Computed values

| Compound | Space group | Functional | Remark | Result |
|---|---|---|---|---|
| Co8Nb3Ta | Imm2, no. 44 | r²SCAN | doubtful | volume of the unit cell 625.8 Å³; number of formula units Z 4 |
| Ca3Mn2O5 | Immm, no. 71 | PBE+U | - | volume of the conventional unit cell (20 atoms) 264.4 Å³ |
| BaIn2 | P6/mmm, no. 191 | GGA-PBEsol | - | cell volume 103.5 Å³; number of atoms in the cell 3; volume per atom 34.50 Å³ |
| alpha-strontium metasilicate | C2/c, no. 15 | HSE | - | unit cell volume 898.2 Å³; number of atoms in the cell 60 |
| In9Se8 | P-6m2, no. 187 | r2SCAN+rVV10 | - | unit cell volume (Z = 1) 546.2 Å³ |
| CdBi2 | P-3m1 | vdW-DF2 | - | volume of the unit cell (Z = 1) 111.9 Å³ |
| O4TiV | C2/m, no. 12 | r²SCAN | - | cell volume 280.0 Å³; number of formula units Z 4 |
| SnSiO4 | I-4 | GGA-PBEsol | - | volume of the unit cell 212.8 Å³; number of formula units Z 2 |
| ZnP2 (zinc diphosphide) | P21/c, no. 14 | r²SCAN | - | unit cell volume 937.4 Å³; number of formula units Z 16 |
| BaCoNi3O8 | R-3m, no. 166 | r2SCAN+U | - | unit cell volume (hexagonal axes) 513.6 Å³; number of formula units Z 3; volume per atom 13.17 Å³ |
| CdRb2Se2SiTe2 | Fmm2, no. 42 | r2SCANh | - | volume of the conventional unit cell 1051 Å³; number of formula units Z 4 |
| GaLaZn | Ima2, no. 46 | PET-OMat-S (machine-learned potential) | - | cell volume (Z = 4) 274.8 Å³ |
| SSe2Zr | P21/m, no. 11 | r2SCAN+rVV10 | - | unit cell volume (8 atoms) 182.0 Å³; volume per atom 22.75 Å³ |
| FeZn7 | Fm-3m, no. 225 | r²SCAN | - | unit cell volume (Z = 4) 436.2 Å³; volume per atom 13.63 Å³ |
| C2Si2V3W | P3m1, no. 156 | r²SCAN | - | unit cell volume 93.02 Å³; number of atoms in the cell 8; volume per atom 11.63 Å³ |
| BaCaP2S6 | P-1, no. 2 | GGA-PBE | - | unit cell volume 501.4 Å³; number of formula units Z 2 |